Simulation summary

crystal & symmetry & system & method & remark & result \\
\hline
rhombohedral sodium nitride NaN$_3$ & R$\bar{3}$m & P = 6 GPa & DFT-PBEsol & - & stiffness matrix element C11 58.84 GPa; stiffness matrix element C12 39.90 GPa; stiffness matrix element C13 49.84 GPa; stiffness matrix element C33 168.7 GPa; stiffness matrix element C44 -35.48 GPa \\
rhombohedral GeNNaO & R3m & - & DFT-PBEsol & doubtful: the cell is unstable against strain in DFT & stiffness matrix element C11 32.10 GPa; stiffness matrix element C12 15.48 GPa; stiffness matrix element C13 16.83 GPa; stiffness matrix element C33 89.62 GPa; stiffness matrix element C44 -86.67 GPa \\
rhombohedral sodium arsenide NaAs$_3$ & R$\bar{3}$m & - & DFT-PBEsol & doubtful: the cell is unstable against strain in DFT & stiffness matrix element C11 3.83 GPa; stiffness matrix element C12 29.45 GPa; stiffness matrix element C13 11.03 GPa; stiffness matrix element C33 24.08 GPa; stiffness matrix element C44 1.50 GPa \\
Cd2SbCl & R-3m & - & PET-OMat-S (machine-learned potential) & - & stiffness matrix element C11 30.93 GPa; stiffness matrix element C12 44.19 GPa; stiffness matrix element C13 27.24 GPa; stiffness matrix element C33 43.04 GPa; stiffness matrix element C44 -0.92 GPa \\
CsCl-type MgPd & Pm$\bar{3}$m & - & EAM (force field) & - & stiffness matrix element C11 93.05 GPa; stiffness matrix element C12 102.1 GPa; stiffness matrix element C44 72.27 GPa \\
tetragonal lithium tin oxide LiSnO$_3$ & P4mm & - & SevenNet-0 (machine-learned potential) & - & stiffness matrix element C11 185.4 GPa; stiffness matrix element C12 48.04 GPa; stiffness matrix element C13 76.54 GPa; stiffness matrix element C33 205.7 GPa; stiffness matrix element C44 -4.07 GPa \\
cubic magnesium silver arsenide MgAgAs & F$\bar{4}$3m & - & PET-OMAD-S (machine-learned potential) & - & stiffness matrix element C11 66.64 GPa; stiffness matrix element C12 72.03 GPa; stiffness matrix element C44 24.92 GPa; frequency of the highest optical mode at Γ in the computed cell 218.1 cm-1 \\
hexagonal BN & P$\bar{6}$m2 & -3% biaxial strain parallel to (0001) & rev-vdW-DF2 & - & stiffness matrix element C11 1069 GPa; stiffness matrix element C12 330.0 GPa; stiffness matrix element C13 17.41 GPa; stiffness matrix element C33 37.30 GPa; stiffness matrix element C44 -13.08 GPa \\
tetragonal calcium molybdenum arsenide CaMo$_2$As$_2$ & I4/mmm & - & vdW-DF & doubtful: the cell is unstable against strain in DFT & stiffness matrix element C11 98.36 GPa; stiffness matrix element C12 120.5 GPa; stiffness matrix element C13 59.68 GPa; stiffness matrix element C33 110.4 GPa; stiffness matrix element C44 -16.15 GPa \\